DFT results

SiB5C in Cm, (10-1) surface by r2SCAN meta-GGA (remark: may be polar) → surface energy 2.87 J m-2
Er2Fe2Si2C (001) surface in C2/m, monoclinic, outermost layer Si, subsurface Fe by r2SCAN meta-GGA → surface energy 1.99 J m-2